According to GGA-PBEsol, MgAg₂SiS₄ (P4̄2m) has a unit cell volume of 168.7 Å³ and a number of formula units Z of 1. At the r2SCAN+rVV10 level, SnP (P3̄m1) shows a unit cell volume (Z = 2) of 99.64 Å³. At the r²SCAN level, In2TeS (R-3m) shows a unit cell volume (hexagonal axes) of 314.2 Å³ and a number of formula units Z of 3. At the r2SCAN+rVV10 level, Y2NbS5 (P-1) shows a unit cell volume (80 atoms) of 1684 Å³. According to r²SCAN, phe-BeP₂N₄ has a unit cell volume (hexagonal axes) of 1167 Å³, a number of atoms in the cell of 126 and a volume per atom of 9.260 Å³. According to r²SCAN, FeAl₄ (Pmmn) has a unit cell volume (40 atoms) of 604.0 Å³ and a volume per atom of 15.10 Å³. At the r2SCAN+rVV10 level, Co₃Ga₂ (P4/mmm) shows a unit cell volume (10 atoms) of 114.8 Å³. According to r²SCAN, PbCu₄Au₃O₁₂ (Cmmm) has a unit cell volume of 456.4 Å³ and a number of atoms in the cell of 40.